Simulation summary

Ni2TaAl3 (Cmmm), on the lattice of Ti2TaAl3
functional: LDA
density of states within about 0.2 eV of the Fermi level: 0.632 states/eV per atom

TaW2Al (Fm-3m), on the lattice of TaW2Cu
functional: r2SCAN
density of states within about 0.2 eV of the Fermi level: 0.860 states/eV per atom
mean Fermi velocity: 4.588 10⁵ m/s

intermetallic ScTa<sub>2</sub>Ga<sub>4</sub> (I4/mmm, No. 139), -1.5% biaxial strain in the (001) plane
functional: LDA+SOC
density of states within about 0.2 eV of the Fermi level: 0.374 states/eV per atom
energy relative to the unstrained cell: 7.124 meV/atom
mean in-plane stress, positive in tension: -4.787 GPa

TaPdCu (P-6m2)
functional: r2SCAN
density of states within about 0.2 eV of the Fermi level: 0.684 states/eV per atom
mean Fermi velocity: 4.834 10⁵ m/s
Drude plasma energy (mean over directions): 5.950 eV
Drude plasma energy (in the basal plane): 5.523 eV
Drude plasma energy (along c): 6.724 eV
resistivity times mean free path, ρλ (mean over directions): 8.134 10⁻¹⁶ Ω m²

intermetallic VSn (P6/mmm, No. 191)
functional: LAK
density of states within about 0.2 eV of the Fermi level: 0.739 states/eV per atom

MnInOSe (P4/nmm, No. 129)
functional: r2SCAN
density of states within about 0.2 eV of the Fermi level: 0.566 states/eV per atom
spin polarisation near the Fermi level: 67.91 %
largest spin moment on one atom: 4.085 μB

Fe3In (P63/mmc), spins 120° order
functional: LDA
density of states within about 0.2 eV of the Fermi level: 1.469 states/eV per atom
largest spin moment on one atom: 1.880 μB
energy relative to the parallel start: 247.8 meV per Fe atom

Au3In3Sn2, (110) film, about 10 Å thick ({110} on the underlying tetragonal axes), with Ag for the outermost In
functional: OFR2
density of states within about 0.2 eV of the Fermi level: 0.329 states/eV per atom

Nb<sub>3</sub>TiCN<sub>3</sub> (P3m1, No. 156), -3.6% uniaxial strain along [11-20]
functional: LDA
density of states within about 0.2 eV of the Fermi level: 0.399 states/eV per atom

Ga2AlPSb2 (P3m1), -0.75% uniaxial strain along [1-100]
functional: r2SCAN
density of states within about 0.2 eV of the Fermi level: 0.025 states/eV per atom
energy relative to the unstrained cell: 0.422 meV/atom
uniaxial stress, positive in tension: -0.699 GPa

intermetallic CaCuBi (F-43m, No. 216)
functional: r2SCAN
density of states within about 0.2 eV of the Fermi level: 0.038 states/eV per atom
energy relative to the P63/mmc structure: 16.07 meV/atom

Zr3S5Te (P3m1), at 3 GPa
functional: optPBE-vdW
density of states within about 0.2 eV of the Fermi level: 0.225 states/eV per atom

Hf<sub>3</sub>S<sub>2</sub>Se<sub>2</sub>Te<sub>2</sub> (P3m1, No. 156), +1.8% shear strain between [1-100] and [0001]
functional: v2-sregTM
density of states within about 0.2 eV of the Fermi level: 0.199 states/eV per atom

intermetallic MnZn<sub>2</sub> (P4/mmm, No. 123)
functional: PBEsol+SOC
remark: not the ground state
density of states within about 0.2 eV of the Fermi level: 0.770 states/eV per atom
largest spin moment on one atom: 2.784 μB
largest orbital moment on one atom, in size: 0.013 μB

titanium oxide (TiO) (P-62m, No. 189), +4.5% biaxial strain in the (0001) plane, other dimensions held
functional: r2SCAN
density of states within about 0.2 eV of the Fermi level: 0.138 states/eV per atom
energy relative to the unstrained cell: 64.97 meV/atom
mean in-plane stress, positive in tension: 20.42 GPa

intermetallic YZn<sub>2</sub>Al (Cmcm, No. 63)
functional: TM
density of states within about 0.2 eV of the Fermi level: 0.314 states/eV per atom

intermetallic V<sub>4</sub>W (R-3m, No. 166)
functional: PBEsol
density of states within about 0.2 eV of the Fermi level: 1.394 states/eV per atom

intermetallic Y<sub>4</sub>ZnAl<sub>3</sub> (P4/mmm, No. 123), (110) slab, 7.5 Å film
functional: HSE06
remark: doubtful
density of states within about 0.2 eV of the Fermi level: 0.656 states/eV per atom

barium gold oxide (BaAuO<sub>2</sub>) (R-3m, No. 166), (11-20) slab, 8.4 Å film
functional: r2SCAN+D4
density of states within about 0.2 eV of the Fermi level: 1.643 states/eV per atom

barium aluminum fluoride (BaAlF<sub>6</sub>) (Fm-3m, No. 225)
functional: WC
density of states within about 0.2 eV of the Fermi level: 1.837 states/eV per atom

NbTiSi<sub>2</sub>As<sub>2</sub> (P4mm, No. 99)
functional: HSE06
density of states within about 0.2 eV of the Fermi level: 0.237 states/eV per atom

intermetallic Ta<sub>5</sub>Nb<sub>4</sub> (I4/mmm, No. 139)
functional: LDA
density of states within about 0.2 eV of the Fermi level: 1.400 states/eV per atom

intermetallic Au<sub>8</sub>In (I4/mmm, No. 139), on the lattice of Pd8In
functional: MS-B86bl
remark: doubtful
density of states within about 0.2 eV of the Fermi level: 0.299 states/eV per atom

cobalt platinum nickel silicide (CoPtNi<sub>2</sub>Si<sub>5</sub>) (Imm2, No. 44)
functional: PBEsol
density of states within about 0.2 eV of the Fermi level: 0.392 states/eV per atom

beryllium tin lead arsenide (Be<sub>2</sub>SnPbAs<sub>4</sub>) (I-4, No. 82), at 3 GPa
functional: PBEsol
density of states within about 0.2 eV of the Fermi level: 0.031 states/eV per atom

intermetallic AgCu (Pmma, No. 51)
functional: vdW-DF3-opt1
density of states within about 0.2 eV of the Fermi level: 0.317 states/eV per atom
mean Fermi velocity: 10.15 10⁵ m/s

SrMgZn, (001) film, about 8 Å thick (on the ordered crystal's own axes), with Ba for the outermost Sr
functional: LDA
density of states within about 0.2 eV of the Fermi level: 0.788 states/eV per atom

LaAuGaAl2, (100) film, about 9 Å thick ({100} on the underlying tetragonal axes), with Zn for the outermost Al
functional: BEEF-vdW
density of states within about 0.2 eV of the Fermi level: 0.589 states/eV per atom

intermetallic W<sub>5</sub>Co (Cmmm, No. 65), -0.75% uniaxial strain along [100]
functional: r2SCAN
density of states within about 0.2 eV of the Fermi level: 0.518 states/eV per atom
spin polarisation near the Fermi level: 6.93 %
largest spin moment on one atom: 1.772 μB

hafnium titanium carbide (HfTi<sub>5</sub>C<sub>3</sub>) (P31m, No. 157)
functional: HSE06
density of states within about 0.2 eV of the Fermi level: 0.414 states/eV per atom

lanthanum zinc silicide (LaZnSi<sub>2</sub>) (P2<sub>1</sub>/m, No. 11), +1.5% uniaxial strain along [100]
functional: HSE06
density of states within about 0.2 eV of the Fermi level: 0.266 states/eV per atom

intermetallic Hf<sub>5</sub>Ru<sub>3</sub> (P4/mmm, No. 123), on the lattice of Ti5Ru3
functional: r2SCAN
density of states within about 0.2 eV of the Fermi level: 0.521 states/eV per atom
shear modulus (Hill average): 141.5 GPa
Young's modulus (Hill average): 371.7 GPa
elastic constant C11: 557.6 GPa
elastic constant C12: 228.9 GPa
elastic constant C13: 240.1 GPa